Calculated properties

Crystal	Space group	Functional	Result
MgCd4Te5	P3m1	r²SCAN+rVV10	unit cell volume 688.2 Å³; number of atoms in the cell 20
MgCr6Sn	I4/mmm, tetragonal	DFT-r2SCAN	volume of the conventional unit cell (Z = 4) 499.5 Å³
Sn5SSe4	Immm, orthorhombic	DFT-PBEsol	unit cell volume 516.2 Å³; number of atoms in the cell 20
orthorhombic CaCl2	Pnnm, orthorhombic	PET-OMAD-S (machine-learned potential)	unit cell volume 166.3 Å³; number of formula units Z 2
NiCdIn8	C222, orthorhombic	DFT-PBEsol	unit cell volume (20 atoms) 475.7 Å³
NdRh6Sb4	P-6m2, hexagonal	DFT-r2SCAN	unit-cell volume (11 atoms) 201.4 Å³
Hf5ZrS3	R3, rhombohedral	DFT-HSE06	cell volume (hexagonal axes, 27 atoms) 524.5 Å³
Ru2Rh	Cmcm, orthorhombic	DFT-PBEsol	unit cell volume 160.3 Å³; number of atoms in the cell 12; volume per atom 13.35 Å³
Ac2HfSe4S	Pbam, orthorhombic	r²SCAN+rVV10	conventional cell volume 421.9 Å³; number of atoms in the cell 16
Cu4Si5O12	P-421c	DFT-r2SCAN	unit-cell volume (Z = 2) 664.4 Å³
NbAl3	Pmm2, orthorhombic	DFT-PBEsol	unit cell volume 64.64 Å³; number of atoms in the cell 4
Ca3YCoHf6Ti5O28	P1	r²SCAN+rVV10	volume of the unit cell 506.4 Å³; number of formula units Z 1